First-principles data

At the PBEsol level, monoclinic GeSi₂Sb₄ (space group P2₁/m) shows a conventional cell volume (14 atoms) of 440.2 Å³.

According to PBE+D3(BJ), GaS (space group P-6m2) has a conventional cell volume of 171.1 Å³ and a number of atoms in the cell of 8.